DFT results

Task: estimate the Pollmann-Büttner model on r2SCAN+rVV10, with the ions' screening result for 12R-plumbous iodide.
Answer: binding energy of the direct exciton with the ions' screening 0.0586 eV and radius of the direct exciton with the ions' screening 12.1 Å